Calculated properties

Compound & Symmetry & Method & Result \\
\hline
Sr2TcO3N & Cmcm & DFT (r2SCAN) & electron mass (along b) 2.2 m_e; electron mass (along c) 2.2 m_e; electron mass (along a) 2.9 m_e \\
BaCa2ZnS4 & Cmcm & DFT (r2SCAN) & electron mass (along a) 0.26 m_e; electron mass (along b) 0.58 m_e; electron mass (along c) 0.97 m_e \\
C7H13InO2 & P-1 & r²SCAN+rVV10 & electron mass (at 13° from the normal to the ac plane) 1.5 m_e; electron mass (at 16° from [101]) 6.2 m_e; electron mass (at 4° from [10−1]) 16 m_e \\
hexagonal manganese telluride & - & DFT (r2SCAN) & electron mass (in the ab plane) 0.60 m_e; electron mass (along c) 2.4 m_e \\